First-principles data

| Crystal | Space group | Case | Theory | Remark | Defect formation enthalpy with the Fermi energy at midgap [eV] |
|---|---|---|---|---|---|
| Sr2YAlTe5 | Cmc21 | La on Sr's site, site 4a at 0 0.12 0, in the growth that favours it most | r²SCAN+rVV10 with HSE06 band edges | further charges may be stable | -0.22 |
| tricalcium aluminate (Ca3Al2O6) | I4/mmm | interstitial hydrogen (H_i), at the defect's most favorable μ limit | r²SCAN with HSE06 band edges | - | 0.90 |
| Y5ScN6 | C2/m | Sc vacancy, in the growth that favours it most | r²SCAN with HSE06 band edges | - | 5.44 |
| BaMg3(CO3)4 | R32 | O vacancy, site 18f at 0.01 0.22 0.2, in the growth that favours it most | r²SCAN with HSE06 band edges | further charges may be stable | 2.20 |
| ordered Cd0.2Zn0.8S | P3m1 | zinc vacancy (V_Zn), 1b site at fractional coordinates 1/3, 2/3, 0.1, optimal growth conditions for forming this defect | r²SCAN with HSE06 band edges | further charges may be stable | 1.06 |
| Ag4CdSi2S7 | Cc | strontium dopant on a silver site (Sr_Ag), Wyckoff 4a (0, 0.1, 0), at the chemical potential limit that most favors the defect | r²SCAN with HSE06 band edges | - | 1.22 |
| NdMoO4Br | P-1 | fluorine dopant on an oxygen site (F_O), 2i site, fractional coordinates 0.19, 0.43, 0.7, growth regime where this defect forms most readily | r²SCAN with HSE06 band edges | further charges may be stable | 1.01 |
| Cu2ZnSiTe2S2 | C2 | lithium dopant on a zinc site (Li_Zn), at the defect's most favorable μ limit | r²SCAN with HSE06 band edges | - | -0.03 |